DFT results

Calculations on CuMn$_{2}$V$_{3}$(PO$_{4}$)$_{6}$ [No. 1] with r2SCAN+U yield a formation enthalpy of -2.36 eV atom⁻¹.
With r²SCAN, we obtain for BaPdP$_{2}$O$_{7}$ [No. 62] (remark: has imaginary modes) a lowest phonon frequency ω$_{min}$ (imaginary shown as negative) of -21 cm-1, a max. phonon frequency of 1253 cm-1 and a maximum ω$_{LO}$(Γ) of 1253 cm-1.